Simulation summary

formula, space group, functional, cell volume (18 atoms) [Å³]
W3VSi5, Imm2, GGA-PBE, 250.9